Calculated properties

We ran r2SCAN on Mg5AgIn8 (#82) and found that its interband ε2 (3 eV) is 7.1 and its interband ε2 (5 eV) is 1.4.
When Na2SnBr5 (#63) is calculated with r2SCAN+rVV10, the interband ε2 (0.5 eV) is 1.9, the interband ε2 (0.75 eV) is 0.00, the interband ε2 (1 eV) is 0.00, the interband ε2 (1.25 eV) is 0.00, the interband ε2 (1.5 eV) is 0.05 and the interband ε2 (2 eV) is 1.1.